Within r2SCAN, Mn4Fe2P3 (space group Amm2) is found to have a magnetization M of 1.28 μ_B/atom.
Within rVV10, Ti<sub>2</sub>SSe<sub>2</sub>Te (space group P3m1) (on the lattice of Hf2SSe2Te) is found to have a softest optical mode frequency at q = 0 (negative if unstable) of -44.76 1/cm.
Within r2SCAN shifted to the HSE06 gap + spin-orbit coupling, NaBiF4 (space group P4/mmm) is found to have a refractive index n (λ → ∞) of 1.68, an ε<sub>∞</sub> of 2.84, an index of refraction n for 589 nm light of 1.71, a static electronic birefringence of 0.030, an optical anisotropy Δn (589 nm) of 0.033 and an Abbe number V<sub>d</sub> of 34.
TaSe2 (space group P-6m2) was studied in r2SCAN+rVV10, where its D(E<sub>F</sub>) equals 0.45 per eV per atom.
Within r2SCAN, HfZrZnAl (space group I-4m2) is found to have an average Bader volume per Hf atom of 17.8 Å^3, an average Bader volume per Zr atom of 16.9 Å^3, an average Bader volume per Zn atom of 19.2 Å^3 and an average Bader volume per Al atom of 20.0 Å^3.
Within OFR2, Hg substituting for In (site 2 of 2) in InGaSb2 (space group Pmn21) (1 in 8) (remark: doubtful: it includes the strain energy of another functional's geometry) is found to have a substitution energy E<sub>sub</sub> of 0.78 eV.
Within r2SCAN, double perovskite Sr<sub>2</sub>CaIrO<sub>6</sub> is found to have a magnetization M of 0.00 μ_B/atom.
Sc<sub>3</sub>MoC<sub>4</sub> (space group Immm) was studied in r2SCAN, where its magnetization M equals 0.00 μ_B/atom.
Within r2SCAN with HSE06 band edges, interstitial O in 2H-AgCoO2 (space group P63/mmc) (remark: further charges may be stable) is found to have a (0/-) thermodynamic transition level above the valence band edge of 2.43 eV and a (0/-) thermodynamic transition level below the conduction band edge of 0.34 eV.
tetragonal titanium trialuminide (101) deposited on tetragonal copper indium telluride (110) was studied in r2SCAN+rVV10 (remark: this method failed a lab check: work of separation), where its W<sub>sep</sub> equals 1.83 J m⁻².
Cu<sub>6</sub>TaNbS<sub>8</sub> (space group P-4m2) (at 300 K) was studied in r2SCAN, where its median heat-carrier MFP equals 50 nm, its median v<sub>g</sub> of heat-carrying phonons equals 2.1 km/s and its median lifetime of the phonons responsible for heat conduction equals 20 ps.
Within r2SCAN+rVV10 with HSE06 band edges, interstitial yttrium in Y<sub>2</sub>ZnSe<sub>4</sub> spinel (remark: further charges may be stable) is found to have a (3+/2+) thermodynamic transition level above the valence band edge of 0.94 eV, a (3+/2+) thermodynamic transition level below the conduction band edge of 0.12 eV, a (2+/+) thermodynamic transition level above the valence band edge of 1.00 eV, a (2+/+) thermodynamic transition level below the conduction band edge of 0.06 eV, a (+/0) thermodynamic transition level above the valence band edge of 1.04 eV and a (+/0) thermodynamic transition level below the conduction band edge of 0.01 eV.
Within r2SCAN+rVV10, Rb<sub>2</sub>CaPbCl<sub>6</sub> (space group P2<sub>1</sub>/c) is found to have an electron effective mass of 1.20 m0.
Sr<sub>7</sub>LaTi<sub>6</sub>V<sub>2</sub>N<sub>16</sub> (space group P4mm) was studied in r2SCAN (remark: the magnetic order is undecided), where its magnetization M equals 0.06 μ_B/atom.
Within HSE06, MnCr<sub>2</sub>S<sub>4</sub> (manganese thiochromite) (space group P-1) is found to have a calculated E<sub>g</sub> of 1.64 eV.
Within r2SCAN, Ba<sub>2</sub>Rh<sub>3</sub>O<sub>8</sub> (space group C2/m) is found to have an E<sub>form</sub> of -1.61 eV atom⁻¹.
Within r2SCAN+U, Cu3MnO6 (space group Cmmm) is found to have a lightness in the CIE L*a*b* color space of 68, a CIELAB a* (+ red, − green) of 0.00, a colour coordinate b* of -3 and a chroma in the CIE L*a*b* colour space of 3.
an yttrium oxybromide/bismuth oxyiodide heterobilayer was studied in r2SCAN+rVV10, where its interlayer binding energy equals 10.5 meV/Å^2, its interfacial distance equals 3.69 Å and its interface dipole equals 0.0509 eV.
MgRuPtGa (space group F-43m) was studied in r2SCAN, where its interband part of Im ε(ω) at a photon energy of 0.5 eV equals 24, its interband part of Im ε(ω) at a photon energy of 0.75 eV equals 15, its interband part of Im ε(ω) at a photon energy of 1 eV equals 12, its interband part of Im ε(ω) at a photon energy of 1.25 eV equals 11, its interband part of Im ε(ω) at a photon energy of 1.5 eV equals 15 and its interband part of Im ε(ω) at a photon energy of 2 eV equals 16.
ZnAl2GeN4 (space group Pc) was studied in r2SCAN, where its E<sub>form</sub> equals -0.98 eV atom⁻¹.
Within HSE06, YCo<sub>2</sub>CP (space group Cmcm) is found to have a calculated E<sub>g</sub> of 0.00 eV.
Within r2SCAN+rVV10, Ge<sub>8</sub>Te<sub>7</sub>Se (space group R3m) (at 300 K) is found to have a lattice contribution to the thermal conductivity parallel to a of 2.8 W m⁻¹ K⁻¹, a κ<sub>L</sub>,b of 2.8 W m⁻¹ K⁻¹ and a lattice part of the thermal conductivity along c of 1.7 W m⁻¹ K⁻¹.
Electrons in Ag2In2Te3Se (space group C2) was studied in r2SCAN + spin-orbit coupling (remark: The undoped crystal's own electrons and holes change the coefficient by 10 μV/K or more up to 10¹⁸ per cm³ at 900 K, and the second set's often at heavier doping and lower temperature too. Those values hang on the gap, and on giving electrons and holes the same relaxation time. r2SCAN usually makes a gap too narrow. HSE06 gives these bands a gap of 0.79 eV), where its (S²σ/τ)_max at T = 300 K equals 0.90 ×10¹⁰ W/(m K² s), its (S²σ/τ)_max at T = 600 K equals 2.5 ×10¹⁰ W/(m K² s) and its (S²σ/τ)_max at T = 900 K equals 5.3 ×10¹⁰ W/(m K² s).
CsK2V3F12 (space group P-1) was studied in r2SCAN+U, where its E<sub>form</sub> equals -3.18 eV atom⁻¹.